Simulation summary

Q: What does DFT (LDA) give for Ni2PtP (Cmcm)?
A: The unit cell volume is 183.5 Å³, the number of atoms in the cell is 16 and the volume per atom is 11.47 Å³.